At the DFT-r2SCAN level, the calcium platinum hydride CaPtH6 (P63mc, hexagonal) shows a density ρ of 4.45 g/cm^3, a decomposition energy (negative if stable) of -26 meV/atom and a cohesion energy of 3.19 eV/atom.

At the r2SCANh level, SnHg7Cu16Ge8S32 (Cm, monoclinic) shows a density ρ of 5.38 g/cm^3 and a decomposition energy (negative if stable) of 14 meV/atom.